With DFT (r2SCAN), we obtain for tetragonal CuHgBe5AlTe8 (P-42m, no. 111) a net magnetic moment of 0.00 μB per formula unit.
Calculations on Hf2Ir2GeTe (P-4m2) with DFT (PBE) yield a net magnetic moment of 0.00 μB per formula unit.
Calculations on triclinic Cs2P4O11 (P1, no. 1) with DFT (r2SCAN) yield a net magnetic moment of 0.00 μB per formula unit.
With r²SCAN+U, we obtain for cubic Rb4CdNp3O12 (Im-3m, no. 229) a net magnetic moment of 0.00 μB per formula unit.
Calculations on trigonal PdTe2 (P-3m1, no. 164) with vdW-DF-cx yield a net magnetic moment of 0.00 μB per formula unit.
Calculations on orthorhombic Nb5Ge (Cmmm, no. 65) with DFT (r2SCAN) yield a net magnetic moment of 0.00 μB per formula unit.
Calculations on hexagonal GdF3 (P63/m, no. 176) with OFR2 yield a net magnetic moment of 7.0 μB per formula unit.
Calculations on FeSi2 (Fmmm) with DFT (PBE) yield a net magnetic moment of 0.00 μB per formula unit.